Compound & Symmetry & Functional & Result \\
\hline
WC-type NbN & #187 & rMS-RPBEl & unit cell volume (Z = 1) 21.71 Å³; volume per atom 10.86 Å³ \\
trigonal AgSnSb & #156 & GGA-PBEsol & cell volume V (3 atoms) 72.42 Å³; volume per atom 24.14 Å³ \\
trigonal Rb₇Hf₂Re₃O₁₂(BO₃)₄ & #143 & r²SCAN & conventional cell volume 679.2 Å³; number of atoms in the cell 40; volume per atom 16.98 Å³ \\
tetragonal Cu₄Al & #87 & PET-OMat-S (machine-learned potential) & cell volume V 122.4 Å³; number of atoms in the cell 10; volume per atom 12.24 Å³ \\
Ga3AlP2As2 & Pm & HSE & cell volume 172.4 Å³; number of atoms in the cell 8; volume per atom 21.55 Å³ \\
orthorhombic Zr₂Ti₃Sn₅O₁₅ & #25 & r²SCAN & cell volume 343.2 Å³; number of formula units Z 1 \\
orthorhombic CsRb₄ICl₄ & #44 & r²SCAN & volume of the conventional unit cell 809.7 Å³; number of atoms in the cell 20 \\
tetragonal WCo₄Ni₃ & #115 & PET-OMat-S (machine-learned potential) & conventional cell volume (Z = 1) 90.84 Å³ \\